DFT results

LaPt₄Al₆ (P-6m2, #187) by DFT (r2SCAN) → conventional cell volume 187.4 Å³, number of atoms in the cell 11
NiCuZnAl (F-43m, #216) by mBEEF → cell volume 192.9 Å³, number of formula units Z 4
HfRhNiZn (I-4m2, #119) by MACE-MPA-0 (machine-learned potential) → cell volume 118.4 Å³, number of atoms in the cell 8
Al₃P₂As (Pmm2, #25) by DFT (r2SCAN) → unit cell volume 256.0 Å³, number of formula units Z 2
RbTiPBr2 (P-6m2) by SevenNet-l3i5 (machine-learned potential) → unit-cell volume 153.6 Å³, number of atoms in the cell 5
AlCu (Pm-3m) by DFT-PBE → conventional cell volume 26.74 Å³, number of atoms in the cell 2
SnHfO4 (Cmmm) by MACE-MPA-0 (machine-learned potential) → cell volume 152.3 Å³, number of formula units Z 2, volume per atom 12.69 Å³
WRu₃O₈ (Cmmm, #65) by DFT-PBEsol → unit cell volume (Z = 2) 255.2 Å³
ScZrAl (P4/nmm, #129) by DFT-PBEsol → volume of the conventional unit cell (Z = 2) 122.0 Å³
Ti8Co2PdSb4 (I-42m) by DFT (r2SCAN) → unit cell volume (30 atoms) 528.3 Å³
ZrSn4S10 (P-3m1) by MACE-MPA-0+D3(BJ) (machine-learned potential) → cell volume V (Z = 1) 330.7 Å³, volume per atom 22.05 Å³
Zn₄TeSe₃ (P-43m, #215) by DFT-PBEsol → cell volume V 190.1 Å³, number of formula units Z 1
Li3Sc3AlGe2 (P-62m) by DFT (r2SCAN) → cell volume (Z = 1) 162.6 Å³, volume per atom 18.07 Å³
Cd₃Ga₃As₃SeS₂ (Cm, #8) by DFT-PBEsol → conventional cell volume 577.9 Å³, number of formula units Z 2
Sr2AlVO6 (Fm-3m) by r2SCAN+rVV10 → conventional cell volume (Z = 4) 434.0 Å³
B-type promethium(III) oxide by DFT-PBEsol → cell volume V 451.2 Å³, number of atoms in the cell 30
NiCu (Pm-3m, #221) by rSCAN → unit cell volume 21.91 Å³, number of atoms in the cell 2
BaHg (R-3m) by DFT-PBEsol → volume of the conventional unit cell (hexagonal axes) 205.0 Å³, number of atoms in the cell 6, volume per atom 34.16 Å³
InGaBP₃ (P3m1, #156) by r2SCAN+D3(BJ) → unit-cell volume (Z = 1) 113.7 Å³
MgScAlHfO₆ (R3, #146) by DFT (r2SCAN) → conventional cell volume (hexagonal axes) 318.9 Å³, number of formula units Z 3, volume per atom 10.63 Å³
PbSi (F-43m, #216) by PET-OMAD-S (machine-learned potential) → unit cell volume 235.7 Å³, number of formula units Z 4
B₄PAsSb₂ (Pmm2, #25) by PET-MAD-S 1.6 (machine-learned potential) → unit cell volume (8 atoms) 121.7 Å³
Ni₃InSnSe₂ (R-3m, #166) by DFT (r2SCAN) → unit cell volume (hexagonal axes, Z = 3) 358.9 Å³
lithium tetraselenophosphate (I-42m, #121) by HISS → unit cell volume 364.6 Å³, number of atoms in the cell 16